NaDyTi2O6 (space group Pmn21)
functional: DFT (r2SCAN)
volume of the conventional unit cell: 219.0 Å³
number of formula units Z: 2
volume per atom: 10.95 Å³

LaYO3 (space group Imma)
functional: DFT (r2SCAN)
cell volume V (20 atoms): 309.2 Å³
volume per atom: 15.46 Å³

Ba3GeS3O2 (space group Cmm2)
functional: DFT (r2SCAN)
unit cell volume (Z = 2): 475.1 Å³
volume per atom: 26.39 Å³

Hg2TeSe (space group P-4m2)
functional: revPBE+D3(BJ)
cell volume: 127.7 Å³
number of atoms in the cell: 4

NaCuO2 (space group C2/m)
functional: DFT (PBE)
unit cell volume: 97.64 Å³
number of atoms in the cell: 8

orthorhombic CaBr2
functional: DFT (PBEsol)
volume of the conventional unit cell: 192.0 Å³
number of atoms in the cell: 6
volume per atom: 31.99 Å³

Mg5Au (space group P4/mmm)
functional: optB88-vdW
volume of the unit cell (6 atoms): 127.2 Å³

cubic quadruple perovskite LaMn7O12
functional: DFT (r2SCAN)
cell volume (Z = 2): 414.8 Å³

La4NbAs2Te (space group P2/m)
functional: DFT (r2SCAN)
conventional cell volume (8 atoms): 247.2 Å³

Sr2HfSe4 (space group I4/mmm)
functional: r2SCAN+SOC
unit cell volume: 412.3 Å³
number of formula units Z: 2

HfTaC2 (space group P63/mmc)
functional: DFT (r2SCAN)
unit cell volume: 93.84 Å³
number of atoms in the cell: 8

SnI4 (space group P-43m)
functional: rev-vdW-DF2
conventional cell volume (5 atoms): 229.1 Å³

MoW2Se3Te3 (space group P3m1)
functional: r2SCAN+rVV10
volume of the conventional unit cell (9 atoms): 209.7 Å³

Au3Ag3Sn2 (space group Pmm2)
functional: MACE-MPA-0 (machine-learned potential)
conventional cell volume (8 atoms): 156.5 Å³

BiCuOSe (space group P4/nmm)
functional: DFT (r2SCAN)
unit cell volume: 138.6 Å³
number of formula units Z: 2

Zr2Fe2AsI (space group R3m)
functional: SevenNet-l3i5 (machine-learned potential)
unit cell volume (hexagonal axes): 333.4 Å³
number of formula units Z: 3

Cu3Ge (space group Pm-3m)
functional: DFT (r2SCAN)
unit cell volume (4 atoms): 49.71 Å³

TbOs2Si2 (space group I4/mmm)
functional: DFT (r2SCAN)
conventional cell volume: 166.9 Å³
number of formula units Z: 2
volume per atom: 16.69 Å³

MoIr3 (space group P63/mmc)
functional: DFT (PBEsol)
volume of the unit cell: 113.7 Å³
number of atoms in the cell: 8

La15Rh5Cd2 (space group R3m)
functional: DFT (r2SCAN)
cell volume V (hexagonal axes): 3960 Å³
number of formula units Z: 6

SiGe (space group I212121)
functional: DFT (r2SCAN)
cell volume V (16 atoms): 341.4 Å³

Mn3CrAl2B4 (space group Cm)
functional: DFT (r2SCAN)
remark: doubtful
unit cell volume (Z = 2): 179.6 Å³

Ti5P3H (space group P63/mcm)
functional: DFT (r2SCAN)
conventional cell volume (Z = 2): 230.4 Å³
volume per atom: 12.80 Å³

Ho3ScO6 (space group R-3)
functional: DFT (r2SCAN)
volume of the unit cell (hexagonal axes): 830.4 Å³
number of atoms in the cell: 60

delta-HfN
functional: rev-vdW-DF2
unit-cell volume: 91.90 Å³
number of formula units Z: 4

GaB4N5 (space group P3)
functional: DFT (r2SCAN)
volume of the conventional unit cell (Z = 6): 414.0 Å³

TiAuZn2 (space group Fm-3m)
functional: DFT (r2SCAN)
unit cell volume (16 atoms): 241.9 Å³
volume per atom: 15.12 Å³

LiCuZnTe2 (space group P-4m2)
functional: hybrid DFT (HSE06)
unit cell volume: 238.6 Å³
number of formula units Z: 2

MgZrNi4 (space group F-43m)
functional: HSEsol
unit cell volume (24 atoms): 305.5 Å³

ScSbCo2O6 (space group R3)
functional: hybrid DFT (HSE06)
remark: not the ground state
unit cell volume (hexagonal axes, 30 atoms): 331.6 Å³

Si2H6Se (space group P43212)
functional: r2SCAN+rVV10
conventional cell volume (72 atoms): 1014 Å³

Ni2Al3 (space group I4/mmm)
functional: PET-OMat-S (machine-learned potential)
unit cell volume (10 atoms): 127.7 Å³
volume per atom: 12.77 Å³